LDA predicts that a trigonal SrAlSiH(11-20) slab (P3m1) (16.8 Å thick layer) has a surface electron affinity of 3.58 eV. r²SCAN+U predicts that the (001) surface of MnAlF5 (Cmcm) (ending in half a plane of AlF over 2 F, from the bulk band edges) has a surface electron affinity of 4.11 eV. HSE predicts that a stannite copper cobalt tin selenide(001) slab (terminated by half a layer of Cu over 2 Se, from the bulk band edges) has a surface electron affinity of 4.38 eV. LDA gives the (010) surface of Al2BAs3 (Imm2) (22.8 Å film) a surface electron affinity of 4.13 eV. LDA gives an ultrathin sheet of rhombohedral ordered GaSe₀.₅S₀.₅ (R3m) (number of layers: 1) (remark: doubtful) a surface electron affinity of 3.82 eV. r²SCAN predicts that an ultrathin sheet of ordered TiS₀.₅Se₁.₅ (constrained to the Sn₂SSe₃ lattice) (remark: doubtful: the cells may differ in a second way, such as a distortion that only some of them made, so their differences needn't come from the stated change) has an electron affinity of 5.46 eV. LDA predicts that the (11-20) surface of Rb2YScS4 (P-3m1) (5.9 Å film) has a surface electron affinity of 2.78 eV. HSE gives an orthorhombic Ca₂BiVO₆(130) slab (Cmc2₁) (terminated by CaO over O, from the bulk band edges) a surface electron affinity of 1.69 eV.